| crystal | functional | unrelaxed W$_{sep}$ [J/m2] | interfacial separation d$_{int}$ [Å] | WF of the contact [eV] | E$_{vac}$(with sheet) − E$_{vac}$(without sheet) [eV] |
|---|---|---|---|---|---|
| monolayer MoSe2 on PdTe2 | r2SCAN+rVV10 | 0.294 | 3.463 | 4.802 | -0.064 |